DFT results

Within r2SCAN, rhombohedral K₂BaBe₂H₈ (space group #166) is found to have a volume of the unit cell (hexagonal axes) of 519.9 Å³, a number of atoms in the cell of 39 and a volume per atom of 13.33 Å³.